Calculated properties

r²SCAN+rVV10 predicts that Mn5FrTe8 [C2/m] has a density of states at the Fermi energy including spin-orbit interaction of 0.43 per eV per atom.
r²SCAN gives ScGaO3 [P63cm] (remark: signs depend on the cell's orientation) an ionic Pockels coefficient r33 of -1.12 pm/V, an ionic Pockels coefficient r51 of 0.47 pm/V and an ionic Pockels coefficient r13 of -0.03 pm/V.
r²SCAN+rVV10 gives Tl2SeS4 [C2/m] a hole eff. mass (c direction) of 0.17 m₀, a hole effective mass along b of 1.1 m₀ and a m_h* normal to the bc plane of 1.8 m₀.
HSE gives Cd2MgO3 [Cmc21] a computed smallest direct band-gap energy E_g,dir of 2.28 eV.
HISS gives Al3CoAg2 [P4/mmm] a lowest q = 0 optical phonon frequency ν_opt (minus sign if imaginary) of 70.05 1/cm.
r²SCAN gives Ga2In2Mg7 [C2/m] an intraband plasma frequency of 5.27 eV, a root-mean-square Fermi velocity of 8.18 ×10⁵ m/s, a product of resistivity and mean free path of 15.5 ×10⁻¹⁶ Ω m², a lowest Drude plasma frequency of 4.75 eV, a highest plasma frequency ω_p in any direction of 5.75 eV and an electrical resistivity times electron mean free path (ρ·λ) for transport along the best axis of 13.5 ×10⁻¹⁶ Ω m².
r²SCAN predicts that MoZr5N6 [C2/m] has an ε_2 at 0.5 eV excluding the intraband (Drude) term of 6.4, an ε_2 at 0.75 eV excluding the intraband (Drude) term of 9.4, an ε_2 at 1 eV excluding the intraband (Drude) term of 36, an ε_2 at 1.25 eV excluding the intraband (Drude) term of 56, an ε_2 at 1.5 eV excluding the intraband (Drude) term of 42 and an ε_2 at 2 eV excluding the intraband (Drude) term of 16.
r²SCAN predicts that AlVTi2 [Fm-3m] has an enthalpy of formation of -0.3 eV per atom.
r²SCAN gives C3Se2 [Cmce] (remark: doubtful: it includes the strain energy of another functional's geometry) an enthalpy of formation of 0.8 eV per atom.
HSE gives RbAuThSe3 [Cmcm] a computed electronic band gap of 2.5 eV.
r²SCAN with spin–orbit coupling predicts that Cs2PdS2O8 [P-1] has a valence-band spin splitting of 0.00 meV, a spin-splitting coefficient α_VB of 0.00 eV Å, a magnitude of the conduction-band spin splitting of 0.00 meV and a spin-splitting strength α in the conduction band of 0.00 eV Å.
r²SCAN gives Mg6PtAg2 [P-3m1] a bulk modulus B of 61 GPa.
r²SCAN gives a Vac_Ag⁰ center in Ag3PSe4 [Pmn21] (Ag-rich growth, Wyckoff site 4b at x = 0.2, y = 0.28, z = 0.38) a defect formation enthalpy ΔH_f of 0.5 eV.
GGA-PBEsol predicts that GaPt2Sc [I-4m2] has a lowest q = 0 optical phonon frequency ν_opt (minus sign if imaginary) of 88.64 1/cm, a 300 K lattice-scattering resistivity in the basal plane of 16.27 μΩ·cm, a phonon-limited resistivity along the c axis at 300 K of 23.73 μΩ·cm, a dimensionless electron–phonon coupling λ_el-ph of 0.354 and a mean free path of electrons at 300 K of 8.267 nm.
r²SCAN predicts that Ag3LaSr2 [Cmmm] has an orbital-resolved DOS at E_F for Sr 4d (eV⁻¹ per Sr atom) of 0.75, an orbital-resolved DOS at E_F for La 5d (eV⁻¹ per La atom) of 1.33, an orbital-resolved DOS at E_F for La 4f (eV⁻¹ per La atom) of 0.14 and an orbital-resolved DOS at E_F for Ag 4d (eV⁻¹ per Ag atom) of 0.049.
LDA predicts that GaTa2B [P63/mmc] has a computed electronic band gap of 0.0 eV.
r²SCAN predicts that Au2Ag3Y2 [Cmmm] has a width of the hyperbolic region of 0.00 eV and an avg. Im ε_inter for λ from 800 to 2500 nm of 29.
r²SCAN predicts that SnAu12Ag3 [P4/mmm] has a computed band gap in the presence of spin-orbit coupling of 0.00 eV.
r²SCAN with spin–orbit coupling predicts that free carriers (electrons) in Ti4La2O11 [C2/c] (remark: The electrons are so heavy that they may hop rather than move in bands, which the calculation assumes) has a 600 K Seebeck coefficient when doped to 1e+18 carriers per cubic centimeter of -782 μV/K, a 600 K Seebeck coefficient when doped to 1e+19 carriers per cubic centimeter of -583 μV/K, a 600 K Seebeck coefficient when doped to 1e+20 carriers per cubic centimeter of -384 μV/K and a 600 K Seebeck coefficient when doped to 1e+21 carriers per cubic centimeter of -182 μV/K.
r²SCAN with HSE06 band edges predicts that a Mg_Ga center in AlGaCu2Se2S2 [C2] (under the most favorable growth conditions for the defect) has a formation energy ΔE_f with the Fermi level at the center of the bandgap of -0.05 eV.
HSE gives the (101) surface of Sc5Au4In [P4/mmm] (13.2 Å film) an E_vac − E_F of 3.6 eV.
r²SCAN gives half-Heusler BiCoZr a position of the strongest infrared absorption band of 218 1/cm, an integrated IR intensity (strongest peak) of 1544 km/mol, a total integrated IR intensity of 1577 km/mol and a highest infrared-active longitudinal optical mode frequency of 267 1/cm.
r²SCAN+rVV10 predicts that YPd3 (111) with a Na (100) overlayer, fit 4 has a work of separation (WoS) of 1.39 J/m², a minimum atom–atom distance between film and substrate of 2.77 Å and a V_CPD of -1.48 eV.
r²SCAN+rVV10 predicts that CdPbAg2Cl6 [R-3] has a hull distance of 45 meV atom⁻¹, a cohesive energy (E_coh) of 2.96 eV per atom, a crystallographic density D_x of 4.76 g/cc and a spin-orbit-corrected formation energy per atom of -1.058 eV per atom.